SrTi2Bi2O (P4/mmm) / r²SCAN / magnetic moment: 0.00 μB/formula unit
In2HfTe4 (P-3m1) / r²SCAN+rVV10 / net moment: 0.00 μB per formula unit
LiBi2AuSe4 (C2/c) / r²SCAN / magnetic moment per formula unit: 0.00 μB
Na2TeO3 (P31) / GGA-PBE / magnetic moment: 0.00 μB/formula unit
K4MgCr2F11 (P42/mmc) / r²SCAN+U / net moment per formula unit: 0.00 μB
MnIr3Ga4 (Im-3m) / r²SCAN (remark: not the ground state) / net magnetic moment: 2.77 μB per formula unit
K3AgO2 (P42/mcm) / HSE / net magnetic moment: 0.00 μB/formula unit
Mo4ReS9Te (Cm) / r²SCAN (remark: another spin order may be lower) / magnetic moment per formula unit: 0.52 μB
KTbS2 (R-3m) / r²SCAN (remark: 4f moments left out) / net magnetic moment: 0.00 μB/formula unit
GeAs2Te4 (R-3m) / r²SCAN / total magnetic moment: 0.00 μB per formula unit
BaSiAs2 (C2/c) / r²SCAN / magnetic moment per formula unit: 0.00 μB
CaMg2F6 (I4/mmm) / r²SCAN / magnetic moment: 0.00 μB/formula unit